Compound; System; Theory; Remark; Result
413 MAX phase AlTi4N3; Fe in dilute solid solution; r²SCAN; "it replaces Al; with a chemical potential of -0.69 eV for the replaced atom"; heat of solution from its element 0.94 eV
Pd3B (010) [Pnma]/LaInO3 (110) [Pnma] stack; -; r2SCAN+rVV10; -; "shortest distance across 2.12 Å; interface dipole 1.12 eV"